r²SCAN+rVV10 predicts that La5Fe2Te2 in Cmce has an energy above the hull (EAH) of 154 meV atom⁻¹, a cohesive energy of 4.67 eV per atom, a N(EF) of 0.57 per eV per atom, a γ_band of 11.97 mJ/(mol K²), a crystal density of 6.50 g/cm3 and a formation energy E_f calculated with spin–orbit coupling (SOC) of -0.668 eV per atom.